| formula | symmetry | functional | result |
|---|---|---|---|
| V₁₂O₂₉ | C2/m, No. 12 | r²SCAN | conventional cell volume (Z = 2) 995.5 Å³ |
| beta1-Cu₃Al | Fm3̄m, No. 225 | r²SCAN | unit cell volume 193.5 Å³; number of formula units Z 4 |
| MoV₂N | P4/nmm, No. 129 | HSE | unit cell volume 91.20 Å³; number of formula units Z 2 |
| Ge₉Si | R3m, No. 160 | GGA-PBE | volume of the unit cell (hexagonal axes) 711.8 Å³; number of formula units Z 3; volume per atom 23.73 Å³ |
| Ag₂MgGeTe₄ | I4̄2m, No. 121 | r²SCAN | unit cell volume (Z = 2) 511.0 Å³; volume per atom 31.94 Å³ |
| Mg2NiO3 | Immm | OFR2 | cell volume 109.0 Å³; number of formula units Z 2 |
| WMoSe6 | P3m1 | PET-OMAD-S (machine-learned potential) | cell volume V 718.3 Å³; number of atoms in the cell 24 |
| KWOsO₆ | P312, No. 149 | r²SCAN | volume of the conventional unit cell (9 atoms) 139.8 Å³ |